| Formula | Symmetry | System | Theory | Remark | Result |
|---|---|---|---|---|---|
| Ge0.96875Sn0.03125/Zn0.9375Mg0.0625Se (substrate: GaAs(110)) | - | - | HSE06 + SOC | - | hole barrier from the first layer into the second 1.687 eV; computed first layer's gap 0.579 eV; computed second layer's gap 2.373 eV |
| NaLi2(CO3)2 | P-1 | - | HSE06 | - | sizes of the largest moments within atomic spheres (O) 0.14 μB |
| orthorhombic TlIn2NpO8 | Cmmm | - | r²SCAN | - | energy above hull 64 meV/atom; cohesive energy 4.69 eV/atom; density 8.10 g/cm³; formation energy with spin-orbit coupling -1.887 eV/atom |
| Sn2GeSi5 | P1 | - | r²SCAN | - | volume 23.8 Å³ per atom |
| monoclinic AgPtO2 | C2/m | - | r²SCAN | - | mean electron effective mass 0.58 electron masses |
| orthorhombic ordered Sr2Si0.5Ge0.5O4 | F222 | +2.25% shear, axes [100] and [001] | HSE06 | without LO-TO splitting | highest zone-center phonon frequency 889 cm⁻¹ |
| tetragonal LaNi2SnP (1 0 0) | P4/nmm | slab thickness = 10.6 Å | r²SCAN | - | surface energy 1.14 J/m² |
| tetragonal Ba2YTaO6 | - | Zr dopant on an Y site, in the growth regime where the defect forms most readily | r²SCAN with HSE06 band edges | further charges may be stable | formation energy with Fermi level at valence band top (charge +1) -4.30 eV; formation energy with Fermi level at valence band top (charge 0) 0.76 eV |